Simulation summary

WC run on zinc-blende Si0.5Ge0.5 (F-43m, #216) (remark: doubtful: it includes the strain energy of another functional's geometry) finished: mixing energy relative to Si and Ge in the Fd-3m structure = 18.93 meV atom⁻¹